Simulation summary

Within r2SCAN, Y<sub>4</sub>Au<sub>3</sub>Ge (Pmm2) is found to have an average Bader volume of Y of 16.2 Å3, an average Bader volume of Au of 32.0 Å3 and an average Bader volume of Ge of 29.8 Å3.
Ag<sub>2</sub>Ga<sub>2</sub>Te<sub>3</sub>S (C2) was studied in r2SCAN+rVV10, where its CBM effective mass equals 0.12 m_0.